r²SCAN predicts that a self-trapped hole in MgZrIrIn in F-43m (remark: no self-trapped carrier was found) has an EST of 0.00 eV. r2SCAN+rVV10 gives hole self-trapping in Hf2TeS6 in No. 12 (remark: no self-trapped carrier was found) an EST of 0.00 eV. r²SCAN gives hole self-trapping in yavapaiite-type BaGeP2O8 an EST of 0.77 eV, a trap level above the valence band edge of 2.43 eV, a distortion energy E_dist of 1.66 eV and a hopping activation energy Ea of 0.09 eV. r²SCAN predicts that a self-trapped electron in YCuSe2 in P2/m (remark: no self-trapped carrier was found) has an EST of 0.00 eV. r2SCAN+rVV10 gives a self-localized electron in InLiK2As2 in No. 64 (remark: no self-trapped carrier was found) an EST of 0.00 eV. r²SCAN gives a self-localized electron in GaZn2PN4 in No. 82 (remark: no self-trapped carrier was found) an EST of 0.00 eV. r²SCAN predicts that a self-trapped electron in CaSnF6 in Fm-3m has an EST of 1.12 eV, a depth of the level below the bottom of the conduction band of 3.07 eV and a distortion energy E_dist of 1.95 eV. r²SCAN gives hole self-trapping in magnesium metagermanate ilmenite an EST of 0.81 eV, a trap level above the valence band edge of 2.16 eV and a distortion energy E_dist of 1.35 eV. r²SCAN gives a self-trapped electron in Ba3Al(BO3)3 in R-3 an EST of 0.78 eV, a depth of the level below the bottom of the conduction band of 2.55 eV and a distortion energy E_dist of 1.77 eV. r²SCAN predicts that a self-localized electron in BaZnCO3F2 in No. 176 has an EST of 1.49 eV, a depth of the level below the bottom of the conduction band of 4.00 eV, a distortion energy E_dist of 2.51 eV and a hopping activation energy Ea of 0.98 eV.